Computed values

| compound | space group | theory | remark | result |
|---|---|---|---|---|
| Ta3YN6 | P21/m, #11 | r2SCAN | - | net moment per formula unit 0.00 μB |
| WLuSe2Br3 | P-3, #147 | r2SCAN+rVV10 | - | magnetic moment per formula unit 0.00 μB |
| Gd2Rb3O5 | Pm, #6 | r2SCAN | - | magnetic moment 0.00 μB per formula unit |
| Fe2BaO6 | P-31m, #162 | r2SCAN+SOC | not the ground state | magnetic moment per formula unit 6.00 μB |
| NbRh4Zn5 | Cmmm | r2SCAN | - | total spin moment 0.00 μB per formula unit |
| ZnInGaO4 | Imma | HSE06 | - | net moment per formula unit 0.00 μB |
| Mn2PtPd | Pmmm | LDA (VWN) | - | total magnetic moment 0.00 μB/formula unit |
| PtNiSr | Imma, #74 | r2SCAN | - | total magnetic moment 0.2 μB/formula unit |
| Sn2Sr8Si | C2/m, #12 | r2SCAN | - | magnetic moment per formula unit 3.85 μB |
| TiSr2SiO6 | P212121, #19 | r2SCAN | - | net magnetic moment 0.00 μB per formula unit |
| WZr2HfC4 | P63mc, #186 | r2SCAN | - | magnetic moment 0.00 μB per formula unit |
| 1T-iron(II) iodide | - | PBEsol | in its own antiferromagnetic order | magnetic moment per formula unit 0.00 μB |
| Tl3SbS4 | I-43m, #217 | r2SCAN+rVV10 | - | total spin moment per formula unit 0.00 μB |
| V11MnCN5H2 | Cm, #8 | r2SCAN | the magnetic order is undecided | magnetic moment 2.35 μB/formula unit |
| Nb2Zr | Fd-3m, #227 | r2SCAN+D4 | the magnetic order is undecided | magnetic moment 0.4 μB/formula unit |
| Ca4NH5 | P-3m1, #164 | r2SCAN+rVV10 | - | magnetic moment per formula unit 0.00 μB |
| AmI2 | P21/c | HISS | - | net moment per formula unit 7.00 μB |
| Ni2CaGe2 | I4/mmm, #139 | r2SCAN | - | magnetic moment per formula unit 0.00 μB |
| Ti3Rb5ON5 | Ima2, #46 | r2SCANh | - | magnetic moment 0.00 μB/formula unit |
| Rh2Sm | Fd-3m, #227 | HSE06 | 4f moments left out | magnetic moment per formula unit 0.00 μB |
| ZnFeSr2O6 | Fm-3m, #225 | r2SCAN+SOC | - | total spin moment per formula unit 4.00 μB |
| BaTe3O7 | P21/c, #14 | HSE06 | - | magnetic moment 0.00 μB per formula unit |
| VScBa3O6 | C2/c, #15 | PBE+U | another spin order may be lower | total magnetic moment per formula unit 2.00 μB |
| NdFeTe3 | Cmcm | r2SCAN+rVV10 | 4f moments left out | total moment μ_tot 0.00 μB per formula unit |